MnNiRuAl (F-43m) / r2SCAN / n(Mn 3d) per atom summed over filled states 5.6 / EF-referenced center of mass of the occupied Mn 3d partial DOS -2.56 eV / n(Ni 3d) per atom summed over filled states 8.8 / EF-referenced center of mass of the occupied Ni 3d partial DOS -2.24 eV / n(Ru 4d) per atom summed over filled states 7.7 / EF-referenced center of mass of the occupied Ru 4d partial DOS -2.45 eV
defect chalcopyrite HgIn2Te4 / r2SCAN+rVV10 / n(Hg 5d) per atom summed over filled states 10 / centre of gravity of the occupied Hg 5d states with respect to the top of the valence band -6.81 eV / n(In 5s) per atom summed over filled states 1.1 / centre of gravity of the occupied In 5s states with respect to the top of the valence band -5.96 eV / n(In 5p) per atom summed over filled states 1.8 / n(Te 5s) per atom summed over filled states 1.8
MnSc3O7 (P2_1, monoclinic) / r2SCAN+U / n(Mn 3d) per atom summed over filled states 4.7 / centre of gravity of the occupied Mn 3d states with respect to the top of the valence band -3.70 eV / n(Sc 3d) per atom summed over filled states 1.1 / centre of gravity of the occupied Sc 3d states with respect to the top of the valence band -2.62 eV / n(O 2p) per atom summed over filled states 4.9 / centre of gravity of the occupied O 2p states with respect to the top of the valence band -2.31 eV
V3Ni4Si4 (Immm) / r2SCAN / n(V 3d) per atom summed over filled states 4.0 / EF-referenced center of mass of the occupied V 3d partial DOS -1.87 eV / n(Ni 3d) per atom summed over filled states 8.9 / EF-referenced center of mass of the occupied Ni 3d partial DOS -2.69 eV / n(Si 3p) per atom summed over filled states 3.1 / EF-referenced center of mass of the occupied Si 3p partial DOS -4.19 eV
Sr2HgF6 (Immm, orthorhombic) / r2SCAN / n(Hg 5d) per atom summed over filled states 10 / centre of gravity of the occupied Hg 5d states with respect to the top of the valence band -3.25 eV / n(F 2p) per atom summed over filled states 5.8 / centre of gravity of the occupied F 2p states with respect to the top of the valence band -1.58 eV
CsHgCo2Br8 (R-3) / r2SCAN+U+rVV10 / n(Br 4p) per atom summed over filled states 5.5 / EF-referenced center of mass of the occupied Br 4p partial DOS -1.56 eV
PdAu14In (Amm2, orthorhombic) / r2SCAN / n(Pd 4d) per atom summed over filled states 9.4 / EF-referenced center of mass of the occupied Pd 4d partial DOS -2.48 eV / n(Au 5d) per atom summed over filled states 9.8 / EF-referenced center of mass of the occupied Au 5d partial DOS -4.39 eV / n(In 5s) per atom summed over filled states 1.3 / EF-referenced center of mass of the occupied In 5s partial DOS -6.24 eV
6H-perovskite Ba3CoSb2O9 / r2SCAN+U / n(Sb 5p) per atom summed over filled states 1.1 / centre of gravity of the occupied Sb 5p states with respect to the top of the valence band -4.89 eV / n(O 2p) per atom summed over filled states 5.2 / centre of gravity of the occupied O 2p states with respect to the top of the valence band -2.54 eV
Y3SeBr7 (P3m1, trigonal) / r2SCAN+rVV10 / n(Y 4d) per atom summed over filled states 1.7 / n(Se 4p) per atom summed over filled states 4.6 / centre of gravity of the occupied Se 4p states with respect to the top of the valence band -0.57 eV / n(Br 4p) per atom summed over filled states 5.4 / centre of gravity of the occupied Br 4p states with respect to the top of the valence band -1.77 eV
ScCu2Zn4 (I4/mmm) / r2SCAN / n(Sc 3d) per atom summed over filled states 2.3 / EF-referenced center of mass of the occupied Sc 3d partial DOS -2.06 eV / n(Cu 3d) per atom summed over filled states 9.8 / EF-referenced center of mass of the occupied Cu 3d partial DOS -3.25 eV / n(Zn 3d) per atom summed over filled states 10 / EF-referenced center of mass of the occupied Zn 3d partial DOS -7.72 eV
Pd3Zn2Al (Cmmm, orthorhombic) / r2SCAN / n(Pd 4d) per atom summed over filled states 9.5 / EF-referenced center of mass of the occupied Pd 4d partial DOS -3.63 eV / n(Zn 3d) per atom summed over filled states 10 / EF-referenced center of mass of the occupied Zn 3d partial DOS -7.60 eV / n(Al 3p) per atom summed over filled states 2.4 / EF-referenced center of mass of the occupied Al 3p partial DOS -4.10 eV
Rb2KOBr (P4/mmm, tetragonal) / r2SCAN+rVV10 / n(Br 4p) per atom summed over filled states 5.7 / centre of gravity of the occupied Br 4p states with respect to the top of the valence band -4.30 eV